DFT results

Yb2CdO2(SO4) [P-1] by DFT-r2SCAN => computed whole band gap of the insulating spin 1.41 eV
Ti₁₀Ga₆N [No. 162], W(Ti) center (site 2 of 3), substitution level 1/20 by r²SCAN+D3(BJ)-ATM => substitution energy 0.70 eV
BaSe₂ [No. 15], T = 300 K by r²SCAN+rVV10 => lattice thermal conductivity 1.8 W/(m K), isotopically pure lattice thermal conductivity 1.8 W/(m K), lattice thermal conductivity in 100 nm grains 1.4 W/(m K), lattice thermal diffusivity 1.5 mm²/s, isochoric heat capacity 1.22 MJ/(m³ K), heat capacity weighted anharmonic linewidth percent of frequency 2.9
NaNd2RuO6 [P21/c], at 600 K by DFT-r2SCAN => frequency below which heat is carried in 100 nm grains (50%) 56 cm-1, frequency below which heat is carried in 100 nm grains (90%) 271 cm-1